Simulation summary

r2SCAN+rVV10 predicts that Ba3Gd2O5Br2 in I4/mmm, No. 139 has a total magnetic moment of 0.00 μB per formula unit.

r2SCAN meta-GGA predicts that AlGeAsO6 in P312, No. 149 has a total magnetic moment of 0.00 μB per formula unit.

r2SCAN+rVV10 predicts that Ba4Bi3 in I-43d, No. 220 has a total magnetic moment of 0.00 μB per formula unit.

r2SCAN+rVV10 gives Ba2SbBr in R-3m a total magnetic moment of 0.00 μB per formula unit.

r2SCAN+rVV10 predicts that BaAc9ON8H in P4/mmm, No. 123 has a total magnetic moment of 0.00 μB per formula unit.

r2SCAN+rVV10 predicts that TlSbSe2 in C2/c has a total magnetic moment of 0.00 μB per formula unit.

r2SCAN+SOC predicts that KMnSe2 in I-4m2, No. 119 has a total magnetic moment of 4.00 μB per formula unit.

r2SCAN meta-GGA gives Ba6Sc2Al4O15 in Cc, No. 9 a total magnetic moment of 0.00 μB per formula unit.

r2SCAN+U predicts that Na2Ni3O6 in Cm has a total magnetic moment of 0.00 μB per formula unit.

r2SCAN meta-GGA gives Sr7AuGa16Te16Se16 in P2 a total magnetic moment of 0.00 μB per formula unit.

vdW-DF-cx gives scacchite (MnCl2) (remark: in its own antiferromagnetic order) a total magnetic moment of 0.00 μB per formula unit.

r2SCAN meta-GGA predicts that ScIr2O6 in P-31m, No. 162 has a total magnetic moment of 0.00 μB per formula unit.

r2SCAN meta-GGA predicts that ScHf3N4 in Cmmm, No. 65 has a total magnetic moment of 0.00 μB per formula unit.

r2SCAN meta-GGA gives MnAl2S2Se2 in P1, No. 1 (remark: another spin order may be lower) a total magnetic moment of 5.00 μB per formula unit.

r2SCAN meta-GGA predicts that Pt5Cd3 in I4/mmm, No. 139 has a total magnetic moment of 0.00 μB per formula unit.

r2SCAN meta-GGA gives LiZnGa in P-6m2, No. 187 a total magnetic moment of 0.00 μB per formula unit.

PBE+U gives CdMn6CrO12 in R-3, No. 148 (remark: another spin order may be lower) a total magnetic moment of 26.0 μB per formula unit.

r2SCAN meta-GGA predicts that Cr4NiSb5 in C2, No. 5 has a total magnetic moment of 0.00 μB per formula unit.

GGA-PBEsol predicts that Hf2Zr2N5H in C2, No. 5 has a total magnetic moment of 0.00 μB per formula unit.

HSE06 hybrid DFT predicts that CoAl5 in P-3m1, No. 164 (remark: another spin order may be lower) has a total magnetic moment of 1.11 μB per formula unit.

r2SCAN meta-GGA gives Ca3HfZn10 in Immm, No. 71 a total magnetic moment of 0.00 μB per formula unit.

WC gives full-Heusler TiCo2Sn a total magnetic moment of 2.00 μB per formula unit.

r2SCAN+rVV10 predicts that La2ZnP in Cmcm has a total magnetic moment of 0.65 μB per formula unit.

r2SCAN meta-GGA gives Mo2ZrVSe8 in Pmm2, No. 25 (remark: another spin order may be lower) a total magnetic moment of 0.77 μB per formula unit.

r2SCAN meta-GGA predicts that FeCo6 in C2/m, No. 12 has a total magnetic moment of 14.32 μB per formula unit.

r2SCAN meta-GGA gives PbLaO2Cl in P2_1/m, No. 11 a total magnetic moment of 0.00 μB per formula unit.

HSE06 hybrid DFT predicts that Bi4O4SeCl2 in I4/mmm has a total magnetic moment of 0.00 μB per formula unit.

GGA-PBEsol gives Li4FeP2 in Immm, No. 71 (remark: another spin order may be lower) a total magnetic moment of 2.76 μB per formula unit.

r2SCAN meta-GGA predicts that EuZn2PAs in P3m1, No. 156 (remark: another spin order may be lower) has a total magnetic moment of 7.0 μB per formula unit.

r2SCAN meta-GGA predicts that Co2Ni2GeSi in P4mm, No. 99 (remark: another spin order may be lower) has a total magnetic moment of 1.76 μB per formula unit.

r2SCAN+rVV10 predicts that Tl2Hg2ZnS4 in C2/c, No. 15 has a total magnetic moment of 0.00 μB per formula unit.

r2SCAN+rVV10 predicts that Ta2SbO7 in R-3 (remark: the magnetic order is undecided) has a total magnetic moment of 0.9 μB per formula unit.